Calculated properties

r²SCAN+D3(BJ) predicts that Sc₃WO (space group No. 221) has a unit cell volume (Z = 1) of 81.31 Å³.
r²SCAN+rVV10 predicts that Cs₄In₄PoTe₃ (space group No. 107) has a unit cell volume (Z = 2) of 1023 Å³ and a volume per atom of 42.64 Å³.
PET-OMat-S (machine-learned potential) gives AlInGaBAs4 (space group Pm) a unit cell volume of 178.1 Å³ and a number of atoms in the cell of 8.
rev-vdW-DF2 gives W₄SeTe₇ (space group No. 6) a unit cell volume of 298.6 Å³, a number of atoms in the cell of 12 and a volume per atom of 24.88 Å³.
GGA-PBEsol gives NiCu₂Al₃ (space group No. 42) a unit cell volume of 336.1 Å³, a number of formula units Z of 4 and a volume per atom of 14.00 Å³.
r²SCAN gives CaPt₃Ge₂ (space group No. 74) a unit cell volume of 434.9 Å³, a number of formula units Z of 4 and a volume per atom of 18.12 Å³.
PET-MAD-S 1.6 (machine-learned potential) gives Sr₅Al₉ (space group No. 166) a unit cell volume (hexagonal axes, Z = 3) of 1059 Å³ and a volume per atom of 25.21 Å³.
r²SCAN predicts that rutile magnesium fluoride has a unit cell volume (Z = 2) of 65.10 Å³.
SevenNet-0+D3(BJ) (machine-learned potential) gives 2H ε-gallium selenide a unit cell volume of 198.4 Å³ and a number of formula units Z of 4.
PBEsol+U gives ScAuO₂ (space group No. 194) a unit cell volume (Z = 2) of 108.3 Å³.
PET-MAD-S 1.6 (machine-learned potential) predicts that TiCu₃ (space group No. 59) has a unit cell volume (Z = 2) of 100.7 Å³.
GGA-PBEsol gives LiBiO3 (space group R-3c) a unit cell volume (hexagonal axes, Z = 6) of 359.8 Å³.
PET-OMat-S (machine-learned potential) gives In₂ScAlN₄ (space group No. 6) a unit cell volume of 113.8 Å³ and a number of formula units Z of 1.
GGA-PBEsol predicts that ScAgSn (space group No. 187) has a unit cell volume of 60.78 Å³ and a number of formula units Z of 1.
PBE+D3 predicts that Cu2O (space group R-3m) has a unit cell volume (hexagonal axes, 18 atoms) of 360.5 Å³ and a volume per atom of 20.03 Å³.
GGA-PBEsol predicts that Ti₃Ta₂Co₄Cu (space group No. 99) has a unit cell volume (10 atoms) of 133.2 Å³.
SevenNet-0 (machine-learned potential) gives CaGa₂SiP₃N (space group No. 8) a unit cell volume of 301.7 Å³ and a number of formula units Z of 2.
r²SCAN gives SiCN₂ (space group No. 31) a unit cell volume of 71.52 Å³ and a number of formula units Z of 2.
r²SCAN gives Al₂MoO₆ (space group No. 132) a unit cell volume (18 atoms) of 182.3 Å³.
optPBE-vdW predicts that CuAg₄ (space group No. 71) has a unit cell volume of 169.3 Å³, a number of atoms in the cell of 10 and a volume per atom of 16.93 Å³.
SevenNet-0 (machine-learned potential) predicts that CuHg₂GaS₄ (space group No. 121) has a unit cell volume of 364.4 Å³, a number of formula units Z of 2 and a volume per atom of 22.77 Å³.
HSE predicts that Sr6CeO8 (space group Fm-3m) has a unit cell volume of 1081 Å³ and a number of atoms in the cell of 60.
r²SCAN predicts that yavapaiite-type BaGe(PO₄)₂ has a unit cell volume (Z = 2) of 313.0 Å³.
r²SCAN+rVV10 gives TlBiS₂ (thallium bismuth sulfide) (space group No. 166) a unit cell volume (hexagonal axes, Z = 3) of 321.0 Å³.
r²SCAN gives Ni₃SnB (space group No. 221) a unit cell volume of 58.50 Å³ and a number of atoms in the cell of 5.
SevenNet-0+D3(BJ) (machine-learned potential) gives Ca₄PBiBr₂ (space group No. 10) a unit cell volume of 229.8 Å³ and a number of formula units Z of 1.
r²SCAN gives fcc nickel a unit cell volume of 42.14 Å³, a number of atoms in the cell of 4 and a volume per atom of 10.53 Å³.
r²SCAN+rVV10 predicts that PbAg₂SiSTe₃ (space group No. 8) has a unit cell volume of 456.7 Å³, a number of atoms in the cell of 16 and a volume per atom of 28.55 Å³.
BEEF-vdW gives Heusler Co₂TiAl a unit cell volume of 199.8 Å³ and a number of formula units Z of 4.
GGA-PBEsol predicts that GaAl₃Sb₄ (space group No. 9) has a unit cell volume of 933.2 Å³ and a number of atoms in the cell of 32.
r²SCAN gives Rb₃TbCl₆ (space group No. 146) a unit cell volume (hexagonal axes, 30 atoms) of 1079 Å³ and a volume per atom of 35.98 Å³.
LAK predicts that CsCl-type GdCd has a unit cell volume (2 atoms) of 56.79 Å³.